ScCu2Zn9 [#141]; r2SCAN; magnetic moment per formula unit 0.00 μB
Cu2(PO4)F [C2/c]; r2SCAN; magnetic moment 0.00 μB/formula unit
Si5O(AsO4)6 [#163]; r2SCAN; net moment per formula unit 0.00 μB
CaCrMnP2 [#119]; BLYP (remark: other calculations of this phase find no net moment); magnetic moment per formula unit 2.97 μB
La9Al3N2 [#123]; r2SCAN; net magnetic moment 0.00 μB/formula unit
HfTi2N3 [#155]; MS2 (remark: another spin order may be lower); total magnetic moment 1.47 μB/formula unit
Ba3IrMn2O9 [R-3m]; r2SCAN (remark: other calculations of this phase find no net moment); magnetic moment 8.73 μB/formula unit
MnSbS2 [#13]; r2SCAN; net magnetic moment 0.00 μB/formula unit
Mo4Rh3Ni3 [#156]; PBEsol (remark: another spin order may be lower); total spin moment per formula unit 0.58 μB
Ba2CdAs2 [#36]; r²SCAN+rVV10; net moment per formula unit 0.00 μB
CsCl-type RuGa; PBE+D3; magnetic moment 0.00 μB per formula unit
HfZrBr4 [#31]; r²SCAN+rVV10; net moment 0.00 μB per formula unit
Hf5In7Ga5Sn3 [#22]; LDA; magnetic moment 0.00 μB/formula unit
CaCoCu2 [R3m]; r²SCAN+rVV10 (remark: another spin order may be lower); total magnetic moment per formula unit 1.73 μB
Co3Ge2 [#166]; r²SCAN+rVV10 (remark: other calculations of this phase find no net moment); total magnetic moment 2.80 μB per formula unit
MnFeF6 [P-1]; r2SCAN; total magnetic moment 1.00 μB per formula unit